DFT results

Crystal; Symmetry; Case; Theory; Remark; Result; lab value
Li4PaPu3S8; R-3m; -; r²SCAN; -; "sizes of spin moments (with spin-orbit coupling, Pa) 0.93 μB; sizes of spin moments (with spin-orbit coupling, Pu) 4.68 μB; net spin moment (with spin-orbit coupling) 16.45 μB per formula unit"; -
Ba5ScSe6; C2/m; -; r2SCAN+rVV10; -; calculated band gap 0.0 eV; -
CaCu3In2; Cmcm; -; r²SCAN; -; "permittivity at 633 nm (ε1) -9.6; permittivity at 633 nm (ε2) 20"; -
barium indium oxide; I-42m; -; HLE16; -; "mean electronic relative permittivity 3.586; long-wavelength refractive index (mean over directions) 1.894; birefringence (extraordinary less ordinary index) -0.033"; -
Fe3Ge; Fm-3m; -; MACE-MPA-0 (machine-learned potential); -; lowest optical phonon at the zone centre (negative if imaginary) 192.3 cm⁻¹; -
Pb5(PO4)3Br; P63/m; -; r²SCAN; -; distance to the next valence band 0.00 eV; -
ZrAuIn; F-43m; Ge_In, optimal growth conditions for forming the defect; r2SCAN with HSE06 band edges; -; "formation energy with Fermi level at valence band top (charge +1) 0.04 eV; formation energy with Fermi level at valence band top (charge 0) 0.71 eV"; -
hexagonal GaN(11-20) with an InN(10-10) overlayer; -; -; r2SCAN+rVV10; this method missed its lab check; "valence offset (film less substrate) 0.55 eV; conduction offset (film less substrate) -1.72 eV"; "InN on GaN: Schottky barrier for electrons = 0.94 eV (298 K, InN/GaN heterojunction, capacitance-voltage); the interface of GaN with InN: valence band offset = 0.93 eV (in size, heterojunction listed as InN/GaN; depends on growth order, in-situ XPS)"
Mg3Ir4Al7; C2/m; -; r²SCAN; -; states at the Fermi level 0.31 per eV per atom; -
MgHgSe2; P3m1; Hg on Mg's site, in the growth that favours it most; r2SCAN+rVV10 with HSE06 band edges; -; formation energy with Fermi level at valence band top (charge 0) 0.05 eV; -
Ti2Ge; Pnma; -; r²SCAN; metallic, and in good metals electrons carry most of the heat; "bulk over shear modulus 1.80; longitudinal sound speed 6.21 km/s; transverse sound speed 3.51 km/s; mean sound speed 3.90 km/s; Debye temperature 462 K; minimum lattice thermal conductivity 1.2 W/(m K)"; -
Ti3SiC2(0001)/InP(110), fit 3; -; -; r2SCAN+rVV10 with HSE06 band edges; this method failed a lab check: a barrier's change between two metals on one substrate; "electron barrier 0.146 eV; hole barrier 1.24 eV"; -
SrTiO3(100)/SrZnF4(001); -; -; r2SCAN+rVV10; -; "work of separation 1.35 J/m²; shortest distance across 2.05 Å; interface dipole -0.298 eV"; -
C2H4F2O6Pb2S2; C2/c; -; HSE06; -; calculated band gap 5.8 eV; -
Al2AsP; I-42d; (102) surface, ending in Al2AsP over Al2AsP; r²SCAN; -; calculated gap at face 1.41 eV; -
In3AlN4; Cm; -; r²SCAN; -; "electron Frohlich coupling 0.278; electron polaron binding 21 meV; electron polaron mass 0.12 m_e; hole Frohlich coupling 0.870; hole polaron binding 68 meV; mean longitudinal polar phonon 77 meV"; -
LaAl3(BO3)4; R32; -; r²SCAN; -; "nearest neighbours (B–O) 1.36 Å; nearest neighbours (Al–O) 1.85 Å; nearest neighbours (La–O) 2.41 Å"; -
LaIrIn5; P4/mmm; -; r²SCAN; -; "mean linear thermal expansion at 300 K 12.6 ppm/K; mean linear thermal expansion from 300 to 1000 K 12.9 ppm/K; fully quasi harmonic thermal expansion at 300 K 13.6 ppm/K; electrons part of thermal expansion 0.1 ppm/K; mean Gruneisen parameter at 300 K 1.71; thermal pressure at 300 K 2.9 MPa/K"; -
(010)-oriented LiAuP2 surface; C2/m; film thickness 4.8 Å; HSEsol; -; surface ionization energy 5.0 eV; -
Pb2Te2O7; Cm; -; r²SCAN; -; "energy above hull 76 meV/atom; cohesive energy 3.87 eV/atom; density 6.87 g/cm³; formation energy with spin-orbit coupling -1.062 eV/atom"; -
ZrGaAl2; I4/mmm; at 15 GPa; SCAN; -; "density of states within about 0.2 eV of the Fermi level 0.282 states/eV per atom; mean Fermi velocity 7.124 10⁵ m/s"; -
YAg2Zn3; P6/mmm; -; r²SCAN; -; "elastic constant (C11) 151 GPa; elastic constant (C12) 66.0 GPa; elastic constant (C13) 59.8 GPa; elastic constant (C33) 184 GPa; elastic constant (C44) 37.0 GPa"; -
Ti4CSb2P; P-3m1; -; r²SCAN; -; "states at the Fermi level per eV per atom of its element (Ti 3d) 0.99; states at the Fermi level per eV per atom of its element (C 2p) 0.11; states at the Fermi level per eV per atom of its element (Sb 5s) 0.019; states at the Fermi level per eV per atom of its element (Sb 5p) 0.49; states at the Fermi level per eV per atom of its element (P 3p) 0.13"; -
Y2FeNi9; Cmmm; -; r²SCAN; -; "elastic constant (C11) 248 GPa; elastic constant (C12) 112 GPa; elastic constant (C13) 98.7 GPa; elastic constant (C22) 261 GPa; elastic constant (C23) 102 GPa; elastic constant (C33) 307 GPa"; -
CoNi2Al2; -; (001) slab, ≈7-Å-thick layer, indices in the ordered crystal's lattice basis; r²SCAN; -; density of states within about 0.2 eV of the Fermi level 0.672 states/eV per atom; -
YRhCu; P-6m2; -; r²SCAN; -; "reflectance (450 nm) 58 %; reflectance (550 nm) 55 %; reflectance (633 nm) 55 %; reflectance (650 nm) 55 %"; -
Mn3Ge; Pm-3m; -; PET-OMat-S (machine-learned potential); -; volume 12 Å³/atom; -
Rb2LiVI6; C2/m; -; r2SCAN+U+rVV10; -; "calculated least direct gap 0.83 eV; calculated band gap with spin-orbit coupling 0.70 eV"; -
Ni3PtGe4; Pm; -; r²SCAN; -; "absorption of a small sphere in water (400 to 700 nm) 13 μm²/μm³; absorption of a small sphere in water (700 to 1350 nm) 5.3 μm²/μm³"; -
PtNi3; R-3m; -; SOGGA11; -; "density of states within about 0.4 eV of the Fermi level 1.677 states/eV per atom; spin polarisation near the Fermi level -53.98 %; largest spin moment on one atom 0.710 μB"; -
(01-12)-oriented Rb2Nb6VCl18 surface; R-3; outermost layer Rb, subsurface Cl, from the bulk band edges; HSE06; -; surface electron affinity 3.0 eV; -
Ru3Ir; P63/mmc; -; r²SCAN; -; "states at the Fermi level per eV per atom of its element (Ru 4d) 0.77; states at the Fermi level per eV per atom of its element (Ir 5d) 0.51"; -